DFT results

Q: What does r²SCAN give for tetragonal LaPdPtGe2 (lanthanum palladium platinum germanide) (#129)?
A: The Re εr at 633 nm wavelength is -3.4 and the optical dielectric constant (imaginary part, 633 nm) is 12.